DFT results

- Y3AuGa3 (C2/m): r²SCAN second-order elastic constant C46 5.5 GPa
- In2MoO6 (P4_2/mnm, tetragonal): r²SCAN root-mean-square displacement of In along one axis at 298 K 0.072 Å, root-mean-square displacement of Mo along one axis at 298 K 0.064 Å, root-mean-square displacement of O along one axis at 298 K 0.082 Å
- NiSnTeO6 (P-31c, trigonal): r2SCAN+U electron effective mass 0.31 m_e
- InAlGaP3 (Cc, monoclinic): GFN1-xTB (tight binding) longitudinal acoustic velocity (polycrystalline average) 5.671 km s⁻¹, polycrystalline shear wave velocity 3.061 km s⁻¹, Debye temperature from elastic wave velocities 357.3 K
- melt-quenched amorphous Se85Sn15: r2SCAN+rVV10 (remark: a learned potential made the glass) harmonic specific heat at 500 K 0.289 kJ/(kg K), harmonic specific heat at 600 K 0.290 kJ/(kg K)
- Na3Mg2US6 (C2/m, monoclinic): r²SCAN second-order elastic constant C46 4.4 GPa
- NaLaNb4O12 (I4/mmm, tetragonal): r²SCAN number of electrons in occupied 2p states per O atom 4.9, occupied O 2p band center relative to the valence band maximum -2.53 eV
- TaMnIrZn (I-4m2): r²SCAN second-order elastic constant C11 339 GPa, second-order elastic constant C12 69.6 GPa, second-order elastic constant C13 173 GPa, second-order elastic constant C33 241 GPa, second-order elastic constant C44 121 GPa, second-order elastic constant C66 6.3 GPa
- ScMgAg4 (C2/m): r²SCAN Sc 3d PDOS at EF (states/eV/Sc atom) 1.11, Ag 4d PDOS at EF (states/eV/Ag atom) 0.034
- Ba3La (P-6m2, hexagonal), constrained to the Ba3Sr lattice: GGA-PBEsol (remark: without LO-TO splitting) highest-frequency Γ mode without LO–TO splitting 80 cm⁻¹
- Fe3Pd13 (P4/mmm, tetragonal), double counting: fixed, bands: pbesol, kelvin: 600: PBEsol+DMFT at 600 K with a fixed double counting, paramagnetic DMFT bandgap Eg in the PM phase 0.0 eV, largest long-lived local moment of the paramagnet along a single axis from dynamical mean-field theory 3.09 Bohr magnetons, maximum root-mean-square z component of the instantaneous local moment in DMFT 3.20 Bohr magnetons
- TbCo3B2 (P6/mmm, hexagonal): r²SCAN (remark: metallic, and in good metals electrons carry most of the heat) B/G ratio 1.50, vl 6.54 km s⁻¹, shear sound velocity 3.88 km s⁻¹, average elastic wave velocity vm 4.30 km s⁻¹, θD 580 K, minimal lattice thermal conductivity (k_min) 1.6 W/m-K
- Rb3Ce2US6 (C2/m, monoclinic): r2SCAN+rVV10 shifted to the HSE06 gap calculated blueshift of the absorption onset from the bandgap 0.00 eV, direct-transition absorption onset at α = 10 × 10⁴ cm⁻¹ 1.39 eV, coefficient of direct absorption for 589 nm light 7.1 per μm, ideal solar conversion efficiency of a 0.5 micron thick PV cell without phonon-assisted absorption 32.3 %
- Li2SeCl6 (R-3, rhombohedral): r2SCAN+rVV10 electron effective mass 3.80 m_e
- Sr3Rh4Ga2 (C2/m): r²SCAN optical reflectivity R at 450 nm 51 %, optical reflectivity R at 550 nm 49 %, optical reflectivity R at 633 nm 50 %, optical reflectivity R at 650 nm 51 %
- SrCaGaGeN (P21/m), holes: r2SCAN with spin–orbit coupling (remark: The undoped crystal's own electrons and holes change the coefficient by 10 μV/K or more up to 10¹⁸ per cm³ at 300 K, up to 10¹⁹ at 600 K and up to 10²⁰ at 900 K, and the second set's often at heavier doping and lower temperature too. Those values hang on the gap, and on giving electrons and holes the same relaxation time. r2SCAN usually makes a gap too narrow. HSE06 gives these bands a gap of 0.49 eV) (S²σ/τ)_max at T = 300 K 7.1 ×10¹⁰ W/(m K² s), (S²σ/τ)_max at T = 600 K 22 ×10¹⁰ W/(m K² s), (S²σ/τ)_max at T = 900 K 37 ×10¹⁰ W/(m K² s)